DFT results

crystal & symmetry & case & theory & remark & result \\
\hline
tetragonal SrS2(100)/monoclinic TaON(111) stack & - & - & r2SCAN+rVV10 & - & work of separation W_sep 0.944 J/m2; shortest interatomic distance across the interface 2.36 Å; dipole potential step across the interface -0.545 eV \\
AcBiOSe2 & P4/nmm & - & r2SCAN+rVV10 & - & principal EFG component Vzz at the O site 0.85 ×10²¹ V/m²; oxygen electric field gradient (EFG) asymmetry parameter 0.00; magnitude of CQ(O) 0.527 MHz; position of the highest-frequency peak in the oxygen NQR spectrum 0.158 MHz \\
V2O5 & C2/m, no. 12 & T = 600 K & r2SCAN+rVV10 & - & median mean free path of heat-carrying phonons 6.2 nm; median group velocity of heat-carrying phonons 3.4 km s⁻¹; median phonon scattering time for heat-carrying modes 1.9 ps \\
SnPbCa2Te4 & P4/mmm, no. 123 & - & r2SCAN+rVV10 & - & ⟨V_Bader⟩(Ca) 15.1 Å^3; ⟨V_Bader⟩(Pb) 26.8 Å^3; ⟨V_Bader⟩(Sn) 25.9 Å^3; ⟨V_Bader⟩(Te) 44.6 Å^3 \\
InHfSc6 & P4/mmm, no. 123 & - & r2SCAN meta-GGA & - & imaginary part of the interband dielectric function at 0.5 eV 62; imaginary part of the interband dielectric function at 0.75 eV 57; imaginary part of the interband dielectric function at 1 eV 52; imaginary part of the interband dielectric function at 1.25 eV 31; imaginary part of the interband dielectric function at 1.5 eV 24; imaginary part of the interband dielectric function at 2 eV 16 \\
Si7C & Pmm2 & +2.4% uniaxial strain along [010] & PET-MAD-S 1.6 (machine-learned potential) & - & ΔE vs. the undeformed cell 5.259 meV/atom; applied uniaxial stress (σ > 0 for tension) 4.160 GPa \\
GdLa3O & Pm-3m, no. 221 & - & r2SCAN+rVV10 & metallic, and in good metals electrons carry most of the heat & electronic thermal conductivity at room temperature from the Wiedemann–Franz law (PBEsol) 16 W m⁻¹ K⁻¹; K/G 1.75; longitudinal acoustic velocity 3.53 km s⁻¹; transverse acoustic velocity 2.01 km s⁻¹; average sound velocity 2.23 km s⁻¹; Debye temperature θD 220 K; κ_min 0.46 W m⁻¹ K⁻¹ \\
MnK2P2S7 & P-1, no. 2 & - & r2SCAN+rVV10 & - & volume per atom 24.3 A^3/atom \\
ε-Ti2N & - & -4.5% [001] uniaxial strain & r2SCAN meta-GGA & - & mean density of states in a window of roughly ±0.2 eV centred on EF 0.443 states/eV per atom; ΔE vs. the undeformed cell 36.37 meV/atom; applied uniaxial stress (σ > 0 for tension) -21.65 GPa \\
stannite-type ZnCu2GeSe4 & - & -3.6% [100] uniaxial strain & DFT (PBEsol) & without LO-TO splitting & highest Γ-point phonon frequency 264 cm⁻¹ \\
La3InS & Pm-3m & - & HSE06 hybrid DFT & - & mean density of states in a window of roughly ±0.2 eV centred on EF 0.433 states/eV per atom; isotropic shear modulus μ (Hill approximation) 30.59 GPa; Young's modulus E in the Hill approximation 77.57 GPa; C11 138.4 GPa; C12 14.38 GPa; C44 18.24 GPa \\
Ru3Ta2La & P4/mmm, no. 123 & - & r2SCAN meta-GGA & - & NN Ta–Ru separation 2.61 Å; La–La nearest-neighbor distance 3.16 Å \\